Compound, Symmetry, Theory, Unit-cell volume [Å³], Number of formula units Z
Co5Pd, C2/m, r²SCAN, 139.6, 2